Computed values

PuIBrF in No. 160 was studied in r2SCAN+rVV10, where its energy separation between the spin-up and spin-down valence band maxima equals 1.02 eV and its energy of the other spin channel's band edge above the conduction band minimum equals 1.53 eV. Within r2SCAN+rVV10, the CaF<sub>2</sub> (110)/KLaO<sub>2</sub> (10-14) interface, fit 2 is found to have a work of separation of 0.966 J m-2, a shortest film–substrate distance of 2.37 angstrom and an interfacial dipole energy of 0.767 eV. Within r2SCAN+rVV10, PbSeCl in No. 12 is found to have an occupied Cl 3p band center relative to the valence band maximum of -3.28 eV. BaZn<sub>3</sub>Al<sub>2</sub> in No. 63 was studied in r2SCAN, where its density of states at the Fermi level equals 0.28 per eV per atom. PbB12H12 in P31c was studied in HSE06, where its calculated minimum direct band gap equals 5.13 eV, its calculated energy gap including spin-orbit interaction equals 4.04 eV and its calculated smallest same-k valence-to-conduction gap with SOC equals 4.19 eV. Within r2SCAN, Ti<sub>10</sub>NiSnSb<sub>4</sub> in No. 97 is found to have a bulk resistivity times mean free path along the axis where the product is largest of 45.3 ×10⁻¹⁶ Ω m². ordered Hf<sub>0.5</sub>Zr<sub>0.5</sub>As<sub>0.5</sub>P<sub>0.5</sub> in No. 187 was studied in PBEsol, where its bulk elastic modulus equals 143 GPa. Within WC, wurtzite beryllium oxide (-1% equibiaxial strain in (10-10)) is found to have a calculated smallest direct gap of 7.683 eV. Experiment gives unstrained BeO (P63mc) a band gap of 10.6 eV. Ti<sub>5</sub>Co<sub>4</sub>In in No. 123 was studied in r2SCAN, where its μ_0M_s equals 0.33 T and its spin polarization P at the Fermi energy equals 37 %. SmH2I in R-3m was studied in HSE06 (remark: 4f levels left out), where its calculated minimum direct band gap equals 2.64 eV, its calculated energy gap including spin-orbit interaction equals 2.30 eV and its calculated smallest same-k valence-to-conduction gap with SOC equals 2.58 eV. Within r2SCAN+rVV10, Pnma GaO2H(100) on P-4m2 CdZnTe2(001) [zincblende (100)] is found to have a work of separation of 0.46 J m-2, a shortest film–substrate distance of 2.13 angstrom and an interfacial dipole energy of -0.61 eV. BaCaNi in P21/m was studied in r2SCAN+rVV10, where its principal component of the electric field gradient at the barium site equals -8.62 ×10²¹ V/m², its EFG asymmetry (Ba) equals 0.43, its size of the Ba NMR quadrupolar coupling C<sub>Q</sub> equals 49.2 MHz, its max. NQR freq. (Ba) equals 25.4 MHz, its principal component of the electric field gradient at the calcium site equals 2.25 ×10²¹ V/m² and its EFG asymmetry (Ca) equals 0.97. CsCuTe<sub>3</sub> in No. 15 was studied in r2SCAN+rVV10, where its principal component of the electric field gradient at the cesium site equals 1.95 ×10²¹ V/m², its EFG asymmetry (Cs) equals 0.77, its size of the Cs NMR quadrupolar coupling C<sub>Q</sub> equals 0.162 MHz, its max. NQR freq. (Cs) equals 0.033 MHz, its principal component of the electric field gradient at the copper site equals -5.80 ×10²¹ V/m² and its EFG asymmetry (Cu) equals 0.42. BaMgAu2In in I-4m2 was studied in r2SCAN (remark: metallic, and in good metals electrons carry most of the heat), where its B/G ratio equals 3.48, its longitudinal elastic wave velocity (v<sub>l</sub>) equals 3.00 km s⁻¹, its sound velocity v<sub>T</sub> (shear mode) equals 1.37 km s⁻¹, its average sound velocity equals 1.54 km s⁻¹, its Debye temperature equals 156 K and its minimum phonon thermal conductivity equals 0.37 W m-1 K-1. Ho<sub>2</sub>MgGe<sub>2</sub> in No. 127 was studied in r2SCAN, where its real part of the dielectric constant at a wavelength of 633 nm equals 12 and its optical dielectric constant (imaginary part, 633 nm) equals 18. Within r2SCAN, Tl2HgS2 in P-1 is found to have a heat of formation of -0.33 eV atom⁻¹.